First-principles data

formula & symmetry & functional & result \\
\hline
Fr2KInBi2 & Ibam & r2SCAN+rVV10 & occupied Bi 6s band centre relative to the VBM -9.92 eV; number of electrons in occupied 6p states per Bi atom 4.1; occupied Bi 6p band centre relative to the VBM -1.05 eV \\
InBiPo & Pnma & r2SCAN+rVV10 & occupied Bi 6p band centre relative to the VBM -2.19 eV; number of electrons in occupied 6p states per Po atom 4.2; occupied Po 6p band centre relative to the VBM -2.66 eV \\